Mg6HfN2 [P-3m1]; r²SCAN; resistivity at 300 K of a square wire 8 nm wide in r2SCAN: 16.6 μΩ cm
ScAlGe [Cmcm]; r²SCAN; resistivity at 300 K of a square wire 8 nm wide in r2SCAN: 31.1 μΩ cm